chalcopyrite CuGaS2 (I-42d, tetragonal), Co incorporated on the Cu sublattice (CoCu), under the most favorable growth conditions for the defect by r2SCAN with HSE06 band edges => formation energy with Fermi level at valence band top (charge +1) -0.79 eV, formation energy with Fermi level at valence band top (charge 0) 0.25 eV, formation energy with Fermi level at valence band top (charge -1) 2.83 eV
Ca2BiF (P2_1/c, monoclinic), O incorporated on the Bi sublattice (OBi), under the most favorable growth conditions for the defect by r2SCAN+rVV10 with HSE06 band edges => formation energy with Fermi level at valence band top (charge +1) 1.59 eV, formation energy with Fermi level at valence band top (charge 0) 2.59 eV, formation energy with Fermi level at valence band top (charge -1) 3.72 eV, formation energy with Fermi level at valence band top (charge -2) 5.47 eV, formation energy with Fermi level at valence band top (charge -3) 7.67 eV
TiSnO3 (P2_1/m, monoclinic), O vacancy defect (VO), 2e site at (0.81, 0.25, 0.33), most favorable growth conditions for the defect by r2SCAN+rVV10 with HSE06 band edges => formation energy with Fermi level at valence band top (charge +2) -0.95 eV, formation energy with Fermi level at valence band top (charge +1) 0.47 eV, formation energy with Fermi level at valence band top (charge 0) 2.30 eV, formation energy with Fermi level at valence band top (charge -1) 4.46 eV, formation energy with Fermi level at valence band top (charge -2) 7.29 eV
Ag2InGaTe4 (I-4, tetragonal), In on the Ag site (InAg), at (0, 0, 0) on Wyckoff site 2a, growth optimized to form this defect by r2SCAN+rVV10 with HSE06 band edges => formation energy with Fermi level at valence band top (charge +2) -0.24 eV, formation energy with Fermi level at valence band top (charge +1) 0.69 eV, formation energy with Fermi level at valence band top (charge 0) 1.38 eV, formation energy with Fermi level at valence band top (charge -1) 3.19 eV, formation energy with Fermi level at valence band top (charge -2) 4.45 eV
Ba3ZnPtO6 (R-3c, rhombohedral), Zn on the Pt site (ZnPt), under the most favorable growth conditions for the defect by r2SCAN with HSE06 band edges (remark: further charges may be stable) => formation energy with Fermi level at valence band top (charge 0) 2.96 eV, formation energy with Fermi level at valence band top (charge -1) 3.16 eV, formation energy with Fermi level at valence band top (charge -2) 4.29 eV
ordered Hf0.75Zr0.25O2 (P-1, triclinic), Hf self-interstitial (Hf_i), under the most favorable growth conditions for the defect by r2SCAN with HSE06 band edges => formation energy with Fermi level at valence band top (charge +4) -10.18 eV, formation energy with Fermi level at valence band top (charge +3) -6.89 eV
Ta2PdS6 (C2/m, monoclinic), S vacancy defect (VS), 4i site, fractional coordinates 0.34, 0, 0.46, growth regime where this defect forms most readily by r2SCAN+rVV10 with HSE06 band edges (remark: further charges may be stable) => formation energy with Fermi level at valence band top (charge +2) 0.92 eV, formation energy with Fermi level at valence band top (charge +1) 1.16 eV, formation energy with Fermi level at valence band top (charge 0) 1.45 eV
HgCd2Te3 (Cmc21), In on Cd's site, in the growth that favours it most by r2SCAN+rVV10 with HSE06 band edges => formation energy with Fermi level at valence band top (charge +1) -0.52 eV, formation energy with Fermi level at valence band top (charge 0) 0.54 eV, formation energy with Fermi level at valence band top (charge -1) 2.10 eV
SrMgSbF (P4/nmm, tetragonal), La incorporated on the Sr sublattice (LaSr), under the most favorable growth conditions for the defect by r2SCAN with HSE06 band edges (remark: further charges may be stable) => formation energy with Fermi level at valence band top (charge +1) -0.68 eV
InAlN2 (Pna21), C on N's site, site 4a at 0.1 0.15 0.41, in equilibrium with the phases into which the crystal would decompose by r2SCAN with HSE06 band edges => formation energy with Fermi level at valence band top (charge +2) 2.86 eV, formation energy with Fermi level at valence band top (charge +1) 3.08 eV, formation energy with Fermi level at valence band top (charge 0) 3.92 eV, formation energy with Fermi level at valence band top (charge -1) 5.38 eV
wurtzite-derived BeSiN2, N vacancy defect (VN), at (0.08, 0.62, 0.37) on Wyckoff site 4a, growth optimized to form this defect by r2SCAN with HSE06 band edges => formation energy with Fermi level at valence band top (charge +3) -2.93 eV, formation energy with Fermi level at valence band top (charge +2) -1.72 eV, formation energy with Fermi level at valence band top (charge +1) -0.90 eV, formation energy with Fermi level at valence band top (charge 0) 3.67 eV, formation energy with Fermi level at valence band top (charge -1) 8.71 eV, formation energy with Fermi level at valence band top (charge -2) 14.42 eV
AgInTe2 (I-42d, tetragonal), Te self-interstitial (Te_i), under the most favorable growth conditions for the defect by r2SCAN+rVV10 with HSE06 band edges => formation energy with Fermi level at valence band top (charge +2) 1.56 eV, formation energy with Fermi level at valence band top (charge +1) 1.42 eV, formation energy with Fermi level at valence band top (charge 0) 1.62 eV, formation energy with Fermi level at valence band top (charge -1) 3.06 eV, formation energy with Fermi level at valence band top (charge -2) 4.27 eV
La3SbS6 (Cmc2_1, orthorhombic), Zr incorporated on the La sublattice (ZrLa), 8b site (0.19, 0.4, 0.08), under growth conditions most favorable to the defect by r2SCAN+rVV10 with HSE06 band edges => formation energy with Fermi level at valence band top (charge +1) 0.03 eV, formation energy with Fermi level at valence band top (charge -1) 3.00 eV
C4H2Cl2N4O2 (C2/c, monoclinic), Cl vacancy defect (VCl), 8f (0.16, 0.24, 0.36), at equilibrium with the competing phases the host would decompose into by r2SCAN+rVV10 with HSE06 band edges (remark: further charges may be stable) => formation energy with Fermi level at valence band top (charge +1) 2.08 eV, formation energy with Fermi level at valence band top (charge 0) 2.60 eV, formation energy with Fermi level at valence band top (charge -1) 6.31 eV
SrCaZnP2 (Cmc2_1, orthorhombic), Zn vacancy defect (VZn), under the most favorable growth conditions for the defect by r2SCAN with HSE06 band edges (remark: further charges may be stable) => formation energy with Fermi level at valence band top (charge +2) 1.44 eV, formation energy with Fermi level at valence band top (charge +1) 1.92 eV, formation energy with Fermi level at valence band top (charge 0) 2.05 eV, formation energy with Fermi level at valence band top (charge -2) 2.17 eV
RbPt2S3 (R-3m, rhombohedral), O incorporated on the S sublattice (OS), under the most favorable growth conditions for the defect by r2SCAN with HSE06 band edges => formation energy with Fermi level at valence band top (charge +1) 1.77 eV, formation energy with Fermi level at valence band top (charge 0) 1.60 eV, formation energy with Fermi level at valence band top (charge -1) 3.74 eV, formation energy with Fermi level at valence band top (charge -2) 6.07 eV
Sn3TeSe8 (R-3m), Sb on Te's site, in the growth that favours it most by r2SCAN+rVV10 with HSE06 band edges (remark: further charges may be stable) => formation energy with Fermi level at valence band top (charge +1) -0.09 eV
Ba3As14 (P2_1/c, monoclinic), As vacancy defect (VAs), 4e site at (0.34, 0.72, 0.72), most favorable growth conditions for the defect by r2SCAN+rVV10 with HSE06 band edges (remark: further charges may be stable) => formation energy with Fermi level at valence band top (charge +3) 1.28 eV, formation energy with Fermi level at valence band top (charge +1) 0.86 eV, formation energy with Fermi level at valence band top (charge 0) 1.30 eV, formation energy with Fermi level at valence band top (charge -1) 2.18 eV, formation energy with Fermi level at valence band top (charge -3) 5.27 eV
Zn2MoO4(TeO3) (P2_1, monoclinic), O self-interstitial (O_i), under the most favorable growth conditions for the defect by r2SCAN with HSE06 band edges (remark: further charges may be stable) => formation energy with Fermi level at valence band top (charge +1) 0.88 eV, formation energy with Fermi level at valence band top (charge 0) 1.84 eV, formation energy with Fermi level at valence band top (charge -2) 7.27 eV
Sr2ZnPdO5 (Cmc2_1, orthorhombic), Sr on the Zn site (SrZn), Δμ from equilibrium with the host's decomposition products by r2SCAN with HSE06 band edges => formation energy with Fermi level at valence band top (charge 0) 1.93 eV
gamma-Bi2WO6, O self-interstitial (O_i), under the most favorable growth conditions for the defect by r2SCAN with HSE06 band edges => formation energy with Fermi level at valence band top (charge +2) 0.80 eV, formation energy with Fermi level at valence band top (charge +1) 1.57 eV, formation energy with Fermi level at valence band top (charge 0) 2.74 eV, formation energy with Fermi level at valence band top (charge -1) 4.59 eV, formation energy with Fermi level at valence band top (charge -2) 6.11 eV
Bi3In5S12 (C2/m, monoclinic), Sn incorporated on the Bi sublattice (SnBi), 4i site, fractional coordinates 0.45, 0, 0.29, growth regime where this defect forms most readily by r2SCAN with HSE06 band edges => formation energy with Fermi level at valence band top (charge +1) -0.30 eV, formation energy with Fermi level at valence band top (charge 0) 0.69 eV, formation energy with Fermi level at valence band top (charge -1) 1.42 eV
Cd2ZnS3 (Imm2, orthorhombic), Zn vacancy defect (VZn), under the most favorable growth conditions for the defect by r2SCAN with HSE06 band edges (remark: further charges may be stable) => formation energy with Fermi level at valence band top (charge -2) 4.40 eV
B1 CdS, Li incorporated on the Cd sublattice (LiCd), under the most favorable growth conditions for the defect by r2SCAN with HSE06 band edges => formation energy with Fermi level at valence band top (charge +1) 0.53 eV, formation energy with Fermi level at valence band top (charge -1) 1.03 eV